First-principles data

[OFR2] Mn₂NiCu in I4/mmm, tetragonal: unit cell volume = 93.12 Å³, number of atoms in the cell = 8
[r2SCAN+rVV10] BaPb2O2Te in P21/m: volume of the conventional unit cell (Z = 2) = 314.6 Å³, volume per atom = 26.22 Å³
[r2SCAN] Ba₂TlIO₆ in R3̄, rhombohedral: volume of the unit cell (hexagonal axes) = 514.4 Å³, number of atoms in the cell = 30
[r2SCAN+D4] AlMo₃Si₂ON₈H₃ in Cm, monoclinic: cell volume V (36 atoms) = 351.4 Å³